| Compound | Symmetry | Theory | Result |
|---|---|---|---|
| SrOs$_2$O$_6$ | P$\bar{3}$1m | r2SCAN meta-GGA | elastic shear modulus 41 GPa; Young's modulus (Y) 110 GPa |
| Ag2TaV2S6 | P-1 | r2SCAN meta-GGA | elastic shear modulus 20.1 GPa; Young's modulus (Y) 53.9 GPa; ν 0.34; density 5.25 g/cm^3; bulk modulus 50.3 GPa; elastic anisotropy index Aᵁ 5.2 |
| B2 HfCo | - | r2SCAN meta-GGA | elastic shear modulus 85.6 GPa; Young's modulus (Y) 216 GPa; ν 0.26; density 12.4 g/cm^3; bulk modulus 152 GPa; elastic anisotropy index Aᵁ 0.01 |
| Ba$_3$AgNbS$_6$ | R$\bar{3}$c | r2SCAN+rVV10 | elastic shear modulus 20.5 GPa; Young's modulus (Y) 54.5 GPa; ν 0.33; density 4.75 g/cm^3; bulk modulus 53.7 GPa; elastic anisotropy index Aᵁ 1.3 |